DFT results

Compound & Symmetry & Method & Calculated G0W0+SOC direct band gap [eV] & Calculated minimum direct gap minus fundamental gap from G0W0 with spin-orbit coupling [eV] \\
\hline
MgBeSe₂ & I4̄2d & G₀W₀@r2SCAN (with r2SCAN's spin-orbit coupling added) & 4.40 & 0.00 \\
Be₂SnSiAs₄ & I4̄ & G₀W₀@r2SCAN (with r2SCAN's spin-orbit coupling added) & 1.81 & 0.38 \\
beta-NaFeO2-type MgSiN₂ & - & G₀W₀@r2SCAN & 6.75 & 0.45 \\
cubic Rb₂GeF₆ & Fm3̄m & G₀W₀@r2SCAN (with r2SCAN's spin-orbit coupling added) & 11.48 & 0.00 \\
CaMg2N2 & P-3m1 & G₀W₀@r2SCAN & 3.82 & 0.00 \\
ZnGa2GeP4 & I-4 & G₀W₀@r2SCAN (with r2SCAN's spin-orbit coupling added) & 1.96 & 0.19 \\